Computed values

According to r2SCAN+D4, ZrO4Se [No. 11] has a unit cell volume (Z = 2) of 172.1 Å³. According to PBE, NiSi (nickel monosilicide) [No. 194] has a unit cell volume (Z = 2) of 51.41 Å³. At the PET-OMat-S (machine-learned potential) level, InTi3 [No. 123] shows a conventional cell volume (4 atoms) of 74.11 Å³. According to LAK, CrP4 (chromium tetraphosphide) [No. 15] has a volume of the unit cell of 331.8 Å³ and a number of formula units Z of 4. At the PET-MAD-S 1.6 (machine-learned potential) level, Cu4Au [No. 139] shows a unit cell volume (Z = 2) of 127.8 Å³ and a volume per atom of 12.78 Å³. According to BLYP, CuPt8 [No. 139] has a cell volume V of 293.3 Å³ and a number of formula units Z of 2. According to r2SCAN, MnSi2 (manganese disilicide) [No. 139] has a unit cell volume of 69.78 Å³ and a number of formula units Z of 2. At the PBEsol level, Co3MoSi5 [No. 156] shows a volume of the conventional unit cell of 117.0 Å³ and a number of formula units Z of 1.